r2SCAN+U run on rhombohedral CaFe3(CO3)4 in R3 finished: Fe 3d electron count per atom (filled states) = 6.2, occupied Fe 3d band centre relative to the VBM = -3.26 eV, C 2p electron count per atom (filled states) = 1.4, occupied C 2p band centre relative to the VBM = -7.76 eV, O 2p electron count per atom (filled states) = 4.9, occupied O 2p band centre relative to the VBM = -4.93 eV
r2SCAN run on tetragonal Ni-Rh-Pt compound NiRh4Pt4 in I4/mmm finished: Ni 3d electron count per atom (filled states) = 8.7, DOS-weighted average of E − E_F over occupied Ni 3d states = -2.22 eV, Rh 4d electron count per atom (filled states) = 8.2, DOS-weighted average of E − E_F over occupied Rh 4d states = -2.92 eV, Pt 5d electron count per atom (filled states) = 8.9, DOS-weighted average of E − E_F over occupied Pt 5d states = -3.71 eV
r2SCAN+U run on tavorite LiFe(SO4)F in P-1 finished: Fe 3d electron count per atom (filled states) = 6.2, occupied Fe 3d band centre relative to the VBM = -3.25 eV, S 3p electron count per atom (filled states) = 1.2, occupied S 3p band centre relative to the VBM = -8.13 eV, O 2p electron count per atom (filled states) = 5.0, occupied O 2p band centre relative to the VBM = -4.86 eV
r2SCAN run on MgIn4 in P4/mmm finished: In 5s electron count per atom (filled states) = 1.3, DOS-weighted average of E − E_F over occupied In 5s states = -4.82 eV, In 5p electron count per atom (filled states) = 2.0, DOS-weighted average of E − E_F over occupied In 5p states = -3.49 eV
r2SCAN run on monoclinic Ag3RuCl2F6 in C2/m finished: Ag 4d electron count per atom (filled states) = 9.8, occupied Ag 4d band centre relative to the VBM = -1.88 eV, Ru 4d electron count per atom (filled states) = 5.3, occupied Ru 4d band centre relative to the VBM = -5.34 eV, Cl 3p electron count per atom (filled states) = 5.5, occupied Cl 3p band centre relative to the VBM = -2.95 eV
r2SCAN run on MgZr2Rh5B2 in P4/mbm finished: Zr 4d electron count per atom (filled states) = 2.9, DOS-weighted average of E − E_F over occupied Zr 4d states = -3.17 eV, Rh 4d electron count per atom (filled states) = 8.3, DOS-weighted average of E − E_F over occupied Rh 4d states = -3.36 eV, B 2p electron count per atom (filled states) = 2.5, DOS-weighted average of E − E_F over occupied B 2p states = -4.63 eV
r2SCAN run on tetragonal calcium platinum gallium germanide Ca2Pt3Ga4Ge in P-4m2 finished: Pt 5d electron count per atom (filled states) = 9.1, DOS-weighted average of E − E_F over occupied Pt 5d states = -3.61 eV, Ga 4s electron count per atom (filled states) = 1.2, DOS-weighted average of E − E_F over occupied Ga 4s states = -6.81 eV, Ga 4p electron count per atom (filled states) = 2.3, DOS-weighted average of E − E_F over occupied Ga 4p states = -3.62 eV
r2SCAN run on monoclinic barium platinum gallium antimonide Ba2Pt6GaSb in C2/m finished: Ga 4p electron count per atom (filled states) = 2.4, DOS-weighted average of E − E_F over occupied Ga 4p states = -3.41 eV, Sb 5s electron count per atom (filled states) = 1.6, DOS-weighted average of E − E_F over occupied Sb 5s states = -10.59 eV, Sb 5p electron count per atom (filled states) = 3.5, DOS-weighted average of E − E_F over occupied Sb 5p states = -4.29 eV
r2SCAN run on rhombohedral Ni-Pt-In compound NiPt2In4 in R-3m finished: In 5p electron count per atom (filled states) = 1.9, DOS-weighted average of E − E_F over occupied In 5p states = -3.51 eV
r2SCAN run on KAsF6 in R-3 finished: K 3p electron count per atom (filled states) = 6.0, occupied K 3p band centre relative to the VBM = -8.76 eV, As 4s electron count per atom (filled states) = 0.6, occupied As 4s band centre relative to the VBM = -8.24 eV, As 4p electron count per atom (filled states) = 0.9, occupied As 4p band centre relative to the VBM = -4.50 eV
r2SCAN run on cubic Sc-Rh-Cu-Ga compound ScRhCuGa in F-43m finished: Sc 3d electron count per atom (filled states) = 1.9, DOS-weighted average of E − E_F over occupied Sc 3d states = -2.58 eV, Rh 4d electron count per atom (filled states) = 8.4, DOS-weighted average of E − E_F over occupied Rh 4d states = -2.62 eV, Cu 3d electron count per atom (filled states) = 9.7, DOS-weighted average of E − E_F over occupied Cu 3d states = -3.51 eV
r2SCAN run on monoclinic Mn-Ni compound MnNi3 in C2/m finished: Mn 3d electron count per atom (filled states) = 5.7, DOS-weighted average of E − E_F over occupied Mn 3d states = -2.62 eV, Ni 3d electron count per atom (filled states) = 8.8, DOS-weighted average of E − E_F over occupied Ni 3d states = -2.21 eV
r2SCAN run on orthorhombic yttrium protactinium molybdenum oxide Y2PaMoO8 in Cmmm finished: Mo 4d electron count per atom (filled states) = 3.5, occupied Mo 4d band centre relative to the VBM = -4.94 eV, O 2p electron count per atom (filled states) = 4.8, occupied O 2p band centre relative to the VBM = -4.06 eV
r2SCAN run on Zr3InN in C2/m finished: Zr 4d electron count per atom (filled states) = 2.8, DOS-weighted average of E − E_F over occupied Zr 4d states = -1.84 eV, In 5s electron count per atom (filled states) = 1.1, DOS-weighted average of E − E_F over occupied In 5s states = -5.65 eV, In 5p electron count per atom (filled states) = 2.3, DOS-weighted average of E − E_F over occupied In 5p states = -2.52 eV
r2SCAN run on orthorhombic Ti-Pd-Sn compound Ti5Pd6Sn in Immm finished: Sn 5p electron count per atom (filled states) = 3.0, DOS-weighted average of E − E_F over occupied Sn 5p states = -3.73 eV
r2SCAN run on PuIrIn5 in P4/mmm finished: Pu 6d electron count per atom (filled states) = 2.7, DOS-weighted average of E − E_F over occupied Pu 6d states = -2.89 eV, Pu 5f electron count per atom (filled states) = 5.5, DOS-weighted average of E − E_F over occupied Pu 5f states = -0.77 eV, Ir 5d electron count per atom (filled states) = 8.1, DOS-weighted average of E − E_F over occupied Ir 5d states = -2.55 eV
r2SCAN run on orthorhombic Nb-W-Ni compound NbWNi6 in Pmm2 finished: Nb 4d electron count per atom (filled states) = 4.4, DOS-weighted average of E − E_F over occupied Nb 4d states = -3.37 eV, W 5d electron count per atom (filled states) = 5.1, DOS-weighted average of E − E_F over occupied W 5d states = -3.51 eV, Ni 3d electron count per atom (filled states) = 8.8, DOS-weighted average of E − E_F over occupied Ni 3d states = -2.33 eV
r2SCAN run on tetragonal La-Pd-In-Ga compound La2Pd4InGa3 in P-4m2 finished: Ga 4p electron count per atom (filled states) = 2.1, DOS-weighted average of E − E_F over occupied Ga 4p states = -2.62 eV
r2SCAN run on TiNb5C4 in C2/m finished: Ti 3d electron count per atom (filled states) = 2.7, DOS-weighted average of E − E_F over occupied Ti 3d states = -3.38 eV, Nb 4d electron count per atom (filled states) = 4.0, DOS-weighted average of E − E_F over occupied Nb 4d states = -2.90 eV, C 2p electron count per atom (filled states) = 3.2, DOS-weighted average of E − E_F over occupied C 2p states = -4.11 eV
r2SCAN+rVV10 run on Rb2OsCl5F in I4mm finished: F 2p electron count per atom (filled states) = 5.5, occupied F 2p band centre relative to the VBM = -5.25 eV
r2SCAN run on orthorhombic YSc2CuAl3Ge2 in Amm2 finished: Al 3p electron count per atom (filled states) = 2.3, DOS-weighted average of E − E_F over occupied Al 3p states = -3.69 eV, Ge 4s electron count per atom (filled states) = 1.3, DOS-weighted average of E − E_F over occupied Ge 4s states = -9.21 eV, Ge 4p electron count per atom (filled states) = 3.1, DOS-weighted average of E − E_F over occupied Ge 4p states = -3.20 eV
r2SCAN+rVV10 run on Ba4BiAs2 in I-42d finished: Ba 5p electron count per atom (filled states) = 6.0, DOS-weighted average of E − E_F over occupied Ba 5p states = -13.07 eV, Bi 6s electron count per atom (filled states) = 1.8, DOS-weighted average of E − E_F over occupied Bi 6s states = -9.40 eV, Bi 6p electron count per atom (filled states) = 4.7, DOS-weighted average of E − E_F over occupied Bi 6p states = -0.79 eV
r2SCAN run on Ba3Sn5 in Fdd2 finished: Ba 5p electron count per atom (filled states) = 6.0, DOS-weighted average of E − E_F over occupied Ba 5p states = -13.84 eV, Sn 5s electron count per atom (filled states) = 1.6, DOS-weighted average of E − E_F over occupied Sn 5s states = -7.04 eV, Sn 5p electron count per atom (filled states) = 3.2, DOS-weighted average of E − E_F over occupied Sn 5p states = -1.91 eV
r2SCAN run on orthorhombic potassium magnesium tin germanide K4Mg2SnGe in Amm2 finished: Ge 4s electron count per atom (filled states) = 1.8, occupied Ge 4s band centre relative to the VBM = -7.42 eV, Ge 4p electron count per atom (filled states) = 4.1, occupied Ge 4p band centre relative to the VBM = -0.87 eV